Computed values

| formula | symmetry | theory | formation energy relative to the convex hull [meV/atom] | cohesive energy per atom [eV per atom] | N(E_F) [per eV per atom] | unenhanced Sommerfeld coefficient γ [mJ/(mol K²)] | mass per unit volume [g cm⁻³] | formation energy per atom including spin-orbit coupling [eV per atom] |
|---|---|---|---|---|---|---|---|---|
| Ti3TaIn2C2 | P3m1 | r²SCAN | 2 | 5.99 | 0.34 | 6.40 | 7.96 | -0.736 |